First-principles data

| compound | space group | functional | remark | result |
|---|---|---|---|---|
| PtCo4Ni3 | Pmm2 | AM05 | another spin order may be lower | net magnetic moment 8.96 μB per formula unit |
| hafnium zirconium chromium nitride (HfZrCrN3) | #156 | WC | - | magnetic moment per formula unit 0.00 μB |
| yttrium thorium cobalt silicide (Y3Th5Co5Si9) | #38 | r2SCAN meta-GGA | the magnetic order is undecided | total magnetic moment per formula unit 0.9 μ_B |
| ErBrCl2 | #5 | vdW-DF3-opt2 | 4f moments left out | net moment per formula unit 0.00 μB |
| intermetallic Mg4Ni3Cu | #123 | r2SCAN meta-GGA | - | magnetic moment per formula unit 0.6 μB |
| GdTe2 (gadolinium ditelluride) | #129 | DFT (PBEsol) | other calculations of this phase find no net moment | net moment per formula unit 6.92 μB |
| MoSeS | P-3m1 | r²SCAN+rVV10 | - | total magnetic moment 0.00 μB per formula unit |
| L12 Fe3Ga | - | DFT-LDA | - | magnetic moment 6.62 μB/formula unit |
| Sc2Se3 | Fddd | r2SCAN meta-GGA | - | total moment μ_tot 0.00 μB per formula unit |
| intermetallic Pt3Cd2 | #83 | r2SCAN meta-GGA | - | net moment 0.00 μB/formula unit |
| CdIn2SiTe4 | I-42m | r2SCAN meta-GGA | - | magnetic moment 0.00 μB/formula unit |
| Lu2Pd2In | P4/mbm | r2SCAN meta-GGA | - | total magnetic moment 0.00 μB/formula unit |
| intermetallic Fe3Pt2 | #139 | DFT (PBEsol) | - | magnetic moment 8.55 μB/formula unit |
| intermetallic Tb2Pd7Au7 | #16 | r2SCAN meta-GGA | 4f moments left out | total moment μ_tot 0.00 μB per formula unit |
| CoB | I41/amd | DFT (PBE) | - | total moment μ_tot 0.00 μB per formula unit |
| Ca3GeTe4 | #160 | rev-vdW-DF2 | - | net magnetic moment 0.00 μB per formula unit |
| sodium silver sulfide (NaAgS) | #216 | r²SCAN+rVV10 | - | magnetic moment 0.00 μB per formula unit |
| Pr2O3 | P6/mmm | DFT (PBEsol) | another spin order may be lower | magnetic moment per formula unit 3.96 μB |
| intermetallic MnFe2Ni9 | #65 | DFT-LDA | another spin order may be lower | net magnetic moment 14.28 μB per formula unit |
| lanthanum gadolinium sulfide (LaGd3S6) | #156 | r²SCAN+rVV10 | another spin order may be lower | total magnetic moment per formula unit 21.0 μ_B |
| intermetallic KCaAg8Au2 | #47 | DFT (PBEsol) | - | magnetic moment 0.00 μB per formula unit |
| bismuth ruthenium tantalum oxide (Bi3RuTa12O36) | #1 | r2SCAN meta-GGA | the magnetic order is undecided | magnetic moment 5.00 μB/formula unit |
| KCrBr2F2 | #15 | r²SCAN+U | the magnetic order is undecided | total spin moment 3.0 μB/formula unit |
| CsVSSe2 | #2 | WC | other calculations of this phase find no net moment | net magnetic moment 0.83 μB/formula unit |
| mercury cadmium antimonide (Hg6CdSb) | #139 | r2SCAN meta-GGA | - | magnetic moment 0.00 μB per formula unit |
| iron silicide (Fe11Si5) | #221 | PBEsol+SOC | - | net moment per formula unit 12.34 μB |
| TlBO2 | P41 | r2SCAN meta-GGA | - | total magnetic moment 0.00 μB per formula unit |
| rubidium magnesium mercury fluoride (Rb2MgHgF6) | #166 | r2SCAN meta-GGA | - | net moment 0.00 μB/formula unit |
| YMoF6 | Fm-3m | r²SCAN+U | - | total magnetic moment 0.00 μB/formula unit |
| Eu2SrP2O8 | R-3m | HSE06 hybrid DFT | - | total spin moment 14.00 μB per formula unit |
| Cs3P7 | Cm | r2SCAN meta-GGA | - | net moment 0.00 μB/formula unit |
| BiSeCl (bismuth selenochloride) | #62 | HSE06+D3 | - | magnetic moment 0.00 μB/formula unit |